First-principles data

amorphous SiC2.13N1.217 (density 2.348 g/cm³); r²SCAN+rVV10 (remark: a learned potential made the glass; the alloy has partly unmixed; this method failed its lab check; its conductivities tend to be low); κAF at 100 K 0.420 W/mK; κAF at 150 K 0.683 W/mK; κAF at 200 K 0.896 W/mK; κAF at 250 K 1.06 W/mK; κAF at 400 K 1.36 W/mK; κAF at 500 K 1.47 W/mK
amorphous Si39.8O21.7N38.6; r²SCAN+rVV10 (remark: a learned potential made the glass; this method failed its lab check; its conductivities tend to be low); κAF at 600 K 1.62 W/mK
amorphous Si19.9B14.8Li2.2O63.1; r²SCAN+rVV10 (remark: a learned potential made the glass; this method failed its lab check; its conductivities tend to be low); κAF at 100 K 0.401 W/mK; κAF at 150 K 0.553 W/mK; κAF at 200 K 0.664 W/mK; κAF at 250 K 0.747 W/mK; κAF at 400 K 0.903 W/mK; κAF at 500 K 0.964 W/mK
amorphous germanium-arsenic-sulfur (28 at.% Ge, 36 at.% As and 36 at.% S); r²SCAN+rVV10 (remark: a learned potential made the glass; this method failed its lab check; its conductivities tend to be low); κAF at 600 K 0.206 W/mK